Simulation summary

orthorhombic Li$_2$PdH$_3$ in No. 71, spin-orbit: if heavy
functional: r²SCAN with the coupling to phonons
Sommerfeld coefficient γ in r2SCAN, with any correction for spin-orbit coupling: 3.04 mJ/(mol K²)

trigonal Mg$_3$B$_4$O in No. 164, spin-orbit: if heavy
functional: r²SCAN with the coupling to phonons
Sommerfeld coefficient γ in r2SCAN, with any correction for spin-orbit coupling: 4.87 mJ/(mol K²)

monoclinic ZrTi$_3$N$_3$ in No. 12
functional: r²SCAN with the coupling to phonons
Sommerfeld coefficient γ in r2SCAN, with any correction for spin-orbit coupling: 11.09 mJ/(mol K²)

PdAs2Se2 in R-3m, spin-orbit: if heavy
functional: r²SCAN with the coupling to phonons
Sommerfeld coefficient γ in r2SCAN, with any correction for spin-orbit coupling: 7.16 mJ/(mol K²)

tetragonal WSi in No. 129
functional: Eliashberg theory (on r²SCAN's linear response, with PBEsol's spin-orbit correction)
Sommerfeld coefficient γ in r2SCAN, with any correction for spin-orbit coupling: 0.88 mJ/(mol K²)
superconducting temperature by anisotropic Eliashberg theory in r2SCAN, with any correction for spin-orbit coupling: 0.0 K
electron-phonon coupling λ: 0.15
superconducting temperature by isotropic Eliashberg theory in r2SCAN, with any correction for spin-orbit coupling: 0.0 K
product of λ and the phonons' mean square energy in r2SCAN, with any correction for spin-orbit coupling: 117 meV²
logarithmic mean energy of the phonons that couple in r2SCAN, with any correction for spin-orbit coupling: 22.8 meV

trigonal YZr$_2$N$_3$ in No. 164, spin-orbit: if heavy
functional: r²SCAN with the coupling to phonons
Sommerfeld coefficient γ in r2SCAN, with any correction for spin-orbit coupling: 6.08 mJ/(mol K²)

orthorhombic Nb$_5$B$_6$ in No. 65
functional: r²SCAN with the coupling to phonons
Sommerfeld coefficient γ in r2SCAN, with any correction for spin-orbit coupling: 9.25 mJ/(mol K²)

orthorhombic La$_2$Y in No. 63, spin-orbit: if heavy
functional: r²SCAN with the coupling to phonons
remark: relaxed again to a volume 8% larger than its try's
Sommerfeld coefficient γ in r2SCAN, with any correction for spin-orbit coupling: 20.22 mJ/(mol K²)

TaNb2Sn in P-4m2
functional: Eliashberg theory (on r²SCAN's linear response, with PBEsol's spin-orbit correction)
Sommerfeld coefficient γ in r2SCAN, with any correction for spin-orbit coupling: 28.50 mJ/(mol K²)
superconducting temperature by anisotropic Eliashberg theory in r2SCAN, with any correction for spin-orbit coupling: 16.7 K
electron-phonon coupling λ: 1.60
superconducting temperature by isotropic Eliashberg theory: 16.5 K
spread of the superconducting gap over the Fermi surface in r2SCAN, with any correction for spin-orbit coupling: 33 %
London penetration depth without defects in r2SCAN, with any correction for spin-orbit coupling: 111 nm
measured: TaNb2Sn (Pm-3n): superconducting temperature = 16.4 K

ScTiN2 in C2/m, spin-orbit: if heavy
functional: r²SCAN with the coupling to phonons
Sommerfeld coefficient γ in r2SCAN, with any correction for spin-orbit coupling: 3.63 mJ/(mol K²)

orthorhombic Sc$_3$Ni$_4$Si$_4$ in No. 71
functional: r²SCAN with the coupling to phonons
Sommerfeld coefficient γ in r2SCAN, with any correction for spin-orbit coupling: 13.46 mJ/(mol K²)

monoclinic MgTi$_4$N$_5$ in No. 12, spin-orbit: if heavy
functional: r²SCAN with the coupling to phonons
Sommerfeld coefficient γ in r2SCAN, with any correction for spin-orbit coupling: 15.18 mJ/(mol K²)

Zr5Sn2C3 in R-3m
functional: Eliashberg theory (on r²SCAN's linear response, with PBEsol's spin-orbit correction)
Sommerfeld coefficient γ in r2SCAN, with any correction for spin-orbit coupling: 8.27 mJ/(mol K²)
superconducting temperature by anisotropic Eliashberg theory in r2SCAN, with any correction for spin-orbit coupling: 0.0 K
electron-phonon coupling λ: 0.29
superconducting temperature by isotropic Eliashberg theory in r2SCAN, with any correction for spin-orbit coupling: 0.0 K
product of λ and the phonons' mean square energy in r2SCAN, with any correction for spin-orbit coupling: 330 meV²
logarithmic mean energy of the phonons that couple: 21.8 meV

trigonal BaGe$_2$ in No. 164, spin-orbit: if heavy
functional: r²SCAN with the coupling to phonons
Sommerfeld coefficient γ in r2SCAN, with any correction for spin-orbit coupling: 0.79 mJ/(mol K²)

WMoSi4 in P4/mmm
functional: Eliashberg theory (on r²SCAN's linear response, with PBEsol's spin-orbit correction)
Sommerfeld coefficient γ in r2SCAN, with any correction for spin-orbit coupling: 1.02 mJ/(mol K²)
superconducting temperature by anisotropic Eliashberg theory in r2SCAN, with any correction for spin-orbit coupling: 0.0 K
electron-phonon coupling λ: 0.09
superconducting temperature by isotropic Eliashberg theory: 0.0 K
product of λ and the phonons' mean square energy in r2SCAN, with any correction for spin-orbit coupling: 111 meV²
logarithmic mean energy of the phonons that couple in r2SCAN, with any correction for spin-orbit coupling: 28.8 meV

monoclinic Zr$_2$Mo$_2$C$_3$ in No. 12, spin-orbit: if heavy
functional: r²SCAN with the coupling to phonons
Sommerfeld coefficient γ in r2SCAN, with any correction for spin-orbit coupling: 10.27 mJ/(mol K²)

NaS₃Sc₂ in P6₃/mmc, no. 194
functional: r²SCAN with the coupling to phonons
Sommerfeld coefficient γ in r2SCAN, with any correction for spin-orbit coupling: 5.38 mJ/(mol K²)

cubic TaW in No. 227
functional: Eliashberg theory (on r²SCAN's linear response, with PBEsol's spin-orbit correction)
Sommerfeld coefficient γ in r2SCAN, with any correction for spin-orbit coupling: 5.19 mJ/(mol K²)
superconducting temperature by anisotropic Eliashberg theory in r2SCAN, with any correction for spin-orbit coupling: 0.3 K
electron-phonon coupling λ: 0.40
superconducting temperature by isotropic Eliashberg theory in r2SCAN, with any correction for spin-orbit coupling: 0.2 K
London penetration depth without defects in r2SCAN, with any correction for spin-orbit coupling: 31 nm
coherence length without defects in r2SCAN, with any correction for spin-orbit coupling: 2741 nm

V$_2$GaC MAX phase
functional: r²SCAN with the coupling to phonons
Sommerfeld coefficient γ in r2SCAN, with any correction for spin-orbit coupling: 7.43 mJ/(mol K²)

trigonal Lu$_3$P$_2$Se in No. 164
functional: Eliashberg theory (on r²SCAN's linear response, with PBEsol's spin-orbit correction)
Sommerfeld coefficient γ in r2SCAN, with any correction for spin-orbit coupling: 3.13 mJ/(mol K²)
superconducting temperature by anisotropic Eliashberg theory in r2SCAN, with any correction for spin-orbit coupling: 0.0 K
electron-phonon coupling λ: 0.18
superconducting temperature by isotropic Eliashberg theory in r2SCAN, with any correction for spin-orbit coupling: 0.0 K
product of λ and the phonons' mean square energy in r2SCAN, with any correction for spin-orbit coupling: 87 meV²
logarithmic mean energy of the phonons that couple: 16.8 meV

Ba2Mg in I4/mmm
functional: r²SCAN with the coupling to phonons
Sommerfeld coefficient γ in r2SCAN, with any correction for spin-orbit coupling: 10.98 mJ/(mol K²)

tetragonal VIr$_8$ in No. 139
functional: Eliashberg theory (on r²SCAN's linear response, with PBEsol's spin-orbit correction)
Sommerfeld coefficient γ in r2SCAN, with any correction for spin-orbit coupling: 24.25 mJ/(mol K²)
superconducting temperature by anisotropic Eliashberg theory in r2SCAN, with any correction for spin-orbit coupling: 1.4 K
electron-phonon coupling λ in r2SCAN, with any correction for spin-orbit coupling: 0.50
superconducting temperature by isotropic Eliashberg theory in r2SCAN, with any correction for spin-orbit coupling: 1.4 K
London penetration depth without defects in r2SCAN, with any correction for spin-orbit coupling: 47 nm
coherence length without defects in r2SCAN, with any correction for spin-orbit coupling: 287 nm

monoclinic Sc$_3$Te$_2$Se$_2$ in No. 12
functional: Eliashberg theory (on r²SCAN's linear response, with PBEsol's spin-orbit correction)
Sommerfeld coefficient γ in r2SCAN, with any correction for spin-orbit coupling: 6.72 mJ/(mol K²)
superconducting temperature by anisotropic Eliashberg theory in r2SCAN, with any correction for spin-orbit coupling: 0.0 K
electron-phonon coupling λ: 0.23
superconducting temperature by isotropic Eliashberg theory in r2SCAN, with any correction for spin-orbit coupling: 0.0 K
product of λ and the phonons' mean square energy in r2SCAN, with any correction for spin-orbit coupling: 92 meV²
logarithmic mean energy of the phonons that couple: 17.0 meV